Simulation summary

We ran r2SCAN on B-niobia and found that its frequency of the most intense IR-active phonon is 738 cm-1, its absolute infrared intensity of the most intense band is 1928 km/mol, its total infrared absorption intensity is 14602 km/mol and its highest infrared-active longitudinal optical mode frequency is 973 cm-1.
We ran r2SCAN on monoclinic La4Al2O9 in P21/c and found that its frequency of the most intense IR-active phonon is 751 cm-1, its absolute infrared intensity of the most intense band is 1139 km/mol, its total infrared absorption intensity is 11943 km/mol and its highest infrared-active longitudinal optical mode frequency is 888 cm-1.
We ran r2SCAN+rVV10 and r2SCAN on monoclinic LiGa(NH2)4 in P21 and found that its frequency of the most intense IR-active phonon is 523 cm-1, its absolute infrared intensity of the most intense band is 328 km/mol, its total infrared absorption intensity is 3096 km/mol and its highest infrared-active longitudinal optical mode frequency is 3569 cm-1.
When Ba4In2Te2S5 in P4/mbm is calculated with r2SCAN+rVV10 and r2SCAN, the frequency of the most intense IR-active phonon is 128 cm-1, the absolute infrared intensity of the most intense band is 756 km/mol, the total infrared absorption intensity is 4300 km/mol and the highest infrared-active longitudinal optical mode frequency is 359 cm-1.
When monoclinic Sr3SbAs in P21/c is calculated with r2SCAN+rVV10 and r2SCAN, the frequency of the most intense IR-active phonon is 159 cm-1, the absolute infrared intensity of the most intense band is 245 km/mol, the total infrared absorption intensity is 1111 km/mol and the highest infrared-active longitudinal optical mode frequency is 192 cm-1.
When tetragonal MgCd4Te5 in I-4m2 is calculated with r2SCAN+rVV10 and r2SCAN, the frequency of the most intense IR-active phonon is 242 cm-1, the absolute infrared intensity of the most intense band is 351 km/mol, the total infrared absorption intensity is 1506 km/mol and the highest infrared-active longitudinal optical mode frequency is 281 cm-1.
We ran r2SCAN on orthorhombic SrScPO in Pmc21 and found that its frequency of the most intense IR-active phonon is 342 cm-1, its absolute infrared intensity of the most intense band is 1106 km/mol, its total infrared absorption intensity is 2913 km/mol and its highest infrared-active longitudinal optical mode frequency is 625 cm-1.
We ran r2SCAN+U+rVV10 and HSE06 on hexagonal rubidium cobalt trichloride (RbCoCl3) in P63/mmc and found that its frequency of the most intense IR-active phonon is 162 cm-1, its absolute infrared intensity of the most intense band is 246 km/mol, its total infrared absorption intensity is 578 km/mol and its highest infrared-active longitudinal optical mode frequency is 286 cm-1.
When trigonal iron(III) phosphate is calculated with r2SCAN+U and HSE06, the frequency of the most intense IR-active phonon is 1004 cm-1, the absolute infrared intensity of the most intense band is 2770 km/mol, the total infrared absorption intensity is 6210 km/mol and the highest infrared-active longitudinal optical mode frequency is 1175 cm-1.
We ran r2SCAN on orthorhombic BaCuF5 in Immm and found that its frequency of the most intense IR-active phonon is 645 cm-1, its absolute infrared intensity of the most intense band is 256 km/mol, its total infrared absorption intensity is 1155 km/mol and its highest infrared-active longitudinal optical mode frequency is 678 cm-1.
When orthorhombic AgHf2TeO8 in Cmmm is calculated with r2SCAN and HSE06, the frequency of the most intense IR-active phonon is 509 cm-1, the absolute infrared intensity of the most intense band is 2774 km/mol, the total infrared absorption intensity is 12709 km/mol and the highest infrared-active longitudinal optical mode frequency is 810 cm-1.
When orthorhombic lithium copper vanadate is calculated with r2SCAN and HSE06, the frequency of the most intense IR-active phonon is 631 cm-1, the absolute infrared intensity of the most intense band is 2111 km/mol, the total infrared absorption intensity is 5463 km/mol and the highest infrared-active longitudinal optical mode frequency is 963 cm-1.
When orthorhombic Ba3Sc(CO3)F7 in Cmcm is calculated with r2SCAN, the frequency of the most intense IR-active phonon is 1573 cm-1, the absolute infrared intensity of the most intense band is 1173 km/mol, the total infrared absorption intensity is 5622 km/mol and the highest infrared-active longitudinal optical mode frequency is 1605 cm-1.
When orthorhombic Cu2ZrF8 in I222 is calculated with r2SCAN and HSE06, the frequency of the most intense IR-active phonon is 457 cm-1, the absolute infrared intensity of the most intense band is 946 km/mol, the total infrared absorption intensity is 3430 km/mol and the highest infrared-active longitudinal optical mode frequency is 620 cm-1.
When tetragonal FeMoO4Cl in P4/nmm is calculated with r2SCAN+U and HSE06, the frequency of the most intense IR-active phonon is 814 cm-1, the absolute infrared intensity of the most intense band is 5076 km/mol, the total infrared absorption intensity is 7857 km/mol and the highest infrared-active longitudinal optical mode frequency is 993 cm-1.
We ran r2SCAN on BaNbO2N in P4mm and found that its frequency of the most intense IR-active phonon is 187 cm-1, its absolute infrared intensity of the most intense band is 2938 km/mol, its total infrared absorption intensity is 7619 km/mol and its highest infrared-active longitudinal optical mode frequency is 922 cm-1.
We ran r2SCAN on ReO3-type aluminum trifluoride and found that its frequency of the most intense IR-active phonon is 666 cm-1, its absolute infrared intensity of the most intense band is 872 km/mol, its total infrared absorption intensity is 1501 km/mol and its highest infrared-active longitudinal optical mode frequency is 814 cm-1.
We ran r2SCAN+rVV10 and r2SCAN on orthorhombic molybdenum difluoride dioxide (MoO2F2) in Pmc21 and found that its frequency of the most intense IR-active phonon is 863 cm-1, its absolute infrared intensity of the most intense band is 1348 km/mol, its total infrared absorption intensity is 3727 km/mol and its highest infrared-active longitudinal optical mode frequency is 1030 cm-1.
When B1 lead sulphide is calculated with r2SCAN+rVV10 and r2SCAN, the frequency of the most intense IR-active phonon is 61 cm-1, the absolute infrared intensity of the most intense band is 2100 km/mol, the total infrared absorption intensity is 2100 km/mol and the highest infrared-active longitudinal optical mode frequency is 225 cm-1. Measurements on PbS (Fm-3m) find a zone-centre LO phonon of 212 cm⁻¹ (single crystal, 298 K, infrared reflectivity oscillator fit).
When tetragonal barium manganese arsenide (BaMn2As2) in I4/mmm is calculated with r2SCAN and PBEsol+U, the frequency of the most intense IR-active phonon is 212 cm-1, the absolute infrared intensity of the most intense band is 562 km/mol, the total infrared absorption intensity is 967 km/mol and the highest infrared-active longitudinal optical mode frequency is 244 cm-1.
When beta-GaO(OH) in Pmn21 is calculated with r2SCAN, the frequency of the most intense IR-active phonon is 2801 cm-1, the absolute infrared intensity of the most intense band is 2125 km/mol, the total infrared absorption intensity is 5019 km/mol and the highest infrared-active longitudinal optical mode frequency is 2968 cm-1.
When La3ZnAlS7 in P63 is calculated with r2SCAN, the frequency of the most intense IR-active phonon is 229 cm-1, the absolute infrared intensity of the most intense band is 1565 km/mol, the total infrared absorption intensity is 5719 km/mol and the highest infrared-active longitudinal optical mode frequency is 486 cm-1.
We ran r2SCAN on monoclinic La2Ti2O5Se2 in C2/m and found that its frequency of the most intense IR-active phonon is 867 cm-1, its absolute infrared intensity of the most intense band is 6079 km/mol, its total infrared absorption intensity is 20243 km/mol and its highest infrared-active longitudinal optical mode frequency is 1014 cm-1.
When monoclinic calcium gallogermanate (Ca3Ga2Ge4O14) in C2 is calculated with r2SCAN, the frequency of the most intense IR-active phonon is 655 cm-1, the absolute infrared intensity of the most intense band is 911 km/mol, the total infrared absorption intensity is 13956 km/mol and the highest infrared-active longitudinal optical mode frequency is 854 cm-1.
We ran r2SCAN+rVV10 and r2SCAN on Cs3SbS4 in Pnma and found that its frequency of the most intense IR-active phonon is 380 cm-1, its absolute infrared intensity of the most intense band is 290 km/mol, its total infrared absorption intensity is 1395 km/mol and its highest infrared-active longitudinal optical mode frequency is 400 cm-1.
When rhombohedral YBi2ScO6 in R3 is calculated with r2SCAN, the frequency of the most intense IR-active phonon is 228 cm-1, the absolute infrared intensity of the most intense band is 2055 km/mol, the total infrared absorption intensity is 10910 km/mol and the highest infrared-active longitudinal optical mode frequency is 636 cm-1.
When ZnNi9O10 in P-1 is calculated with r2SCAN+U and HSE06, the frequency of the most intense IR-active phonon is 369 cm-1, the absolute infrared intensity of the most intense band is 3159 km/mol, the total infrared absorption intensity is 11274 km/mol and the highest infrared-active longitudinal optical mode frequency is 591 cm-1.
We ran PBEsol+U on monoclinic Sr2Ir3O8 in C2/m and found that its frequency of the most intense IR-active phonon is 524 cm-1, its absolute infrared intensity of the most intense band is 2181 km/mol, its total infrared absorption intensity is 7212 km/mol and its highest infrared-active longitudinal optical mode frequency is 615 cm-1.
When monoclinic Ag3ZnF8 in Cm is calculated with r2SCAN and HSE06, the frequency of the most intense IR-active phonon is 480 cm-1, the absolute infrared intensity of the most intense band is 554 km/mol, the total infrared absorption intensity is 3503 km/mol and the highest infrared-active longitudinal optical mode frequency is 569 cm-1.
We ran r2SCAN+U and HSE06 on rhombohedral MnHfO3 in R-3 and found that its frequency of the most intense IR-active phonon is 279 cm-1, its absolute infrared intensity of the most intense band is 1644 km/mol, its total infrared absorption intensity is 4352 km/mol and its highest infrared-active longitudinal optical mode frequency is 677 cm-1.
When BiMg2GaO6 in R3 is calculated with r2SCAN, the frequency of the most intense IR-active phonon is 458 cm-1, the absolute infrared intensity of the most intense band is 2355 km/mol, the total infrared absorption intensity is 6841 km/mol and the highest infrared-active longitudinal optical mode frequency is 663 cm-1.
When monoclinic ErAgW2O8 in C2/m is calculated with r2SCAN, the frequency of the most intense IR-active phonon is 576 cm-1, the absolute infrared intensity of the most intense band is 2076 km/mol, the total infrared absorption intensity is 10384 km/mol and the highest infrared-active longitudinal optical mode frequency is 962 cm-1.